At the r2SCAN meta-GGA level, IrCuZn2 (P4/mmm) shows a σ_abs/V for a small spherical nanoparticle in water at λ = 400–700 nm of 17 μm²/μm³ and a σ_abs/V for a small spherical nanoparticle in water at λ = 700–1350 nm of 6.5 μm²/μm³.
At the r2SCAN + SOC level, MgGa2SnN4 (I-42m) shows an intrinsic Seebeck coefficient along the a axis at 900 K of -650 uV/K and an intrinsic Scc(900 K) of -652 uV/K.
At the r2SCAN meta-GGA level, Cu8Ge2Si (Immm) shows an interband imaginary permittivity ε″ at 0.5 eV of 74, an interband imaginary permittivity ε″ at 0.75 eV of 56, an interband imaginary permittivity ε″ at 1 eV of 42, an interband imaginary permittivity ε″ at 1.25 eV of 24, an interband imaginary permittivity ε″ at 1.5 eV of 14 and an interband imaginary permittivity ε″ at 2 eV of 8.0.
According to r2SCAN with HSE06 band edges, a Mg-for-Cu substitution in Cu2TiSe3 (C2/m) (site 4i at 0.04 0 0.16, in the growth that favours it most) (remark: further charges may be stable) has a formation energy in the +1 charge state with the Fermi level at the valence band maximum of 0.51 eV and a formation energy in the 0 charge state with the Fermi level at the valence band maximum of 1.25 eV.